NO2Br [Pnma] was studied in r2SCAN+rVV10, where its volume of the unit cell (Z = 4) equals 290.1 Å³.

Ta2WCN2 [Amm2] was studied in DFT (r2SCAN), where its volume of the unit cell equals 136.2 Å³ and its number of formula units Z equals 2.

Be2Sn2P3Sb [P1] was studied in DFT (r2SCAN), where its volume of the unit cell equals 173.8 Å³ and its number of formula units Z equals 1.

Li2PdO2 [Immm] was studied in PET-OMat-S (machine-learned potential), where its volume of the unit cell equals 106.5 Å³ and its number of atoms in the cell equals 10.

YTaAs [I4/mmm] was studied in optB88-vdW, where its volume of the unit cell equals 246.1 Å³ and its number of atoms in the cell equals 12.

Within DFT (r2SCAN), MgPd6Ga [P4/mmm] is found to have a volume of the unit cell of 120.1 Å³ and a number of atoms in the cell of 8.

La3Rh2Ga3 [P-62m] was studied in DFT-PBEsol, where its volume of the unit cell equals 179.1 Å³, its number of atoms in the cell equals 8 and its volume per atom equals 22.38 Å³.

Within vdW-DF2, LiCa2CuO4 [P4/mmm] is found to have a volume of the unit cell of 99.76 Å³, a number of formula units Z of 1 and a volume per atom of 12.47 Å³.

Within DFT (r2SCAN), Ti3Mo4C7 [R3m] is found to have a volume of the unit cell (hexagonal axes, 42 atoms) of 426.7 Å³ and a volume per atom of 10.16 Å³.

Within DFT (r2SCAN), Rh4GeP [P4/mmm] is found to have a volume of the unit cell (6 atoms) of 87.96 Å³.

Within DFT-PBEsol, TaNb5W4Co2 [I4mm] is found to have a volume of the unit cell (24 atoms) of 375.9 Å³.

Within AM05, α-Mg3Bi2 is found to have a volume of the unit cell (Z = 1) of 138.4 Å³.

Within DFT (r2SCAN), Mg2ZnSn [Fm-3m] is found to have a volume of the unit cell of 332.3 Å³ and a number of atoms in the cell of 16.

V6Mn4CoPd [I4/mmm] was studied in PET-OMat-S (machine-learned potential), where its volume of the unit cell equals 297.5 Å³ and its number of atoms in the cell equals 24.

Within DFT-PBEsol, InGaC3N6 [R3c] is found to have a volume of the unit cell (hexagonal axes) of 839.3 Å³ and a number of atoms in the cell of 66.

Within WC, RbGeP [R3m] is found to have a volume of the unit cell (hexagonal axes, 9 atoms) of 236.9 Å³.